DFT results

compound  symmetry  system  functional  remark  result
BaCuGe  P-6m2  -  r2SCAN  -  formation energy -0.4 eV/atom
RaMg₂OsH₈  P4₂/mmc  -  HSE06  -  theoretical smallest direct gap 3.43 eV; theoretical energy gap including spin-orbit interaction 3.15 eV; theoretical minimum vertical band gap in the presence of SOC 3.17 eV
Ca₂AgZn₃Al₄  P4̄m2  -  r2SCAN  -  interband imaginary permittivity ε″ at 0.5 eV 50; interband imaginary permittivity ε″ at 0.75 eV 29; interband imaginary permittivity ε″ at 1 eV 19; interband imaginary permittivity ε″ at 1.25 eV 13; interband imaginary permittivity ε″ at 1.5 eV 15; interband imaginary permittivity ε″ at 2 eV 17
HfSe  P6₃/mmc  neutral vacant Hf site, 36-atom cell  r2SCAN+SOC  -  N(E) within ~0.4 eV of E_F 0.332 states/eV per atom
C₁₉H₁₄F₂O₅  P1̄  -  r2SCAN + SOC  -  r2SCAN-calculated gap including spin-orbit effects 2.85 eV
(011) AgMnSnS₄ surface  Imma  half a plane of Sn termination above Ag, from the bulk band edges  HSE06  -  surface electron affinity (EA) 5.2 eV
B2 PrMg(111) on rhombohedral gallium fluoride (0001)  -  -  r2SCAN+rVV10  this method failed a lab check: work of separation  ideal work of separation 3.39 J/m^2
K2Pb2O3  I213  electrons  r2SCAN + SOC  -  S at carrier concentration 1e+18 cm⁻³ and T = 300 K -420 μV K⁻¹; S at carrier concentration 1e+19 cm⁻³ and T = 300 K -225 μV K⁻¹; S at carrier concentration 1e+20 cm⁻³ and T = 300 K -80 μV K⁻¹; S at carrier concentration 1e+21 cm⁻³ and T = 300 K -25 μV K⁻¹
C₅H₆O₄S₃  C2/c  -  r2SCAN+rVV10  -  incompressibility 18 GPa
CaNi2AgZn2  P-3m1  -  PBEsol  -  wavenumber of the lowest-lying optical phonon at the Brillouin zone centre (negative if imaginary) 87.73 1/cm
(001) Ca₄(CN₂)N₂ surface  Pnma  Ca termination above N  r2SCAN  -  unoccupied surface-state depth (E_c − E_ss) 1.98 eV; average surface stress (f_xx + f_yy)/2 (positive in tension) 0.0 N/m
MgZn₁₇In  R3m  -  r2SCAN  -  interband imaginary permittivity ε″ at 0.5 eV 261; interband imaginary permittivity ε″ at 0.75 eV 130; interband imaginary permittivity ε″ at 1 eV 74; interband imaginary permittivity ε″ at 1.25 eV 47; interband imaginary permittivity ε″ at 1.5 eV 36; interband imaginary permittivity ε″ at 2 eV 26
(011̄1) PdAu₂ surface  P3̄m1  -  r2SCAN  -  E_surf 1.1 J/m^2
BaAl₂Ge  C2/m  -  r2SCAN  -  V/N 26 Å³/atom
Y₃CrAl₃Si₂  P6̄2m  -  r2SCAN  -  C11 169 GPa; C12 39.7 GPa; C13 56.5 GPa; C33 178 GPa; C44 91.5 GPa
(201̄) Ca₃Au₂Ga₄ surface  C2/m  Ca termination above Au and, on the other side, Au termination above Ca  r2SCAN  -  mean E_surf 1.05 J/m^2; mean surface stress (f_xx + f_yy)/2 (tension positive) 0.1 N/m